First-principles data

When MgF2(100)/NiSi2(110) is calculated with r²SCAN+rVV10 (remark: this method missed its lab check), the normal component of the film's electronic dielectric tensor is 1.96.
When Fm-3m SrF2(111) on Im-3m Mo(110) is calculated with r²SCAN+rVV10 (remark: this method missed its lab check), the normal component of the film's electronic dielectric tensor is 2.18.